Computed values

rev-vdW-DF2 run on rhombohedral CdCl2 [#166], ultrathin sheet, 3-layer finished: cleavage energy = 0.20 J m-2
r2SCAN+D3(BJ) run on VSe2 [R3m], sheet, 2 layers finished: cleavage energy = 0.46 J m-2
r2SCAN+D3(BJ) run on monoclinic Hf2Pt3S7Se3 [#8], ultrathin sheet, 2-layer finished: cleavage energy = 0.36 J m-2
rVV10 run on HfSn2S6 [P-31m], sheet, 3 layers finished: cleavage energy = 0.36 J m-2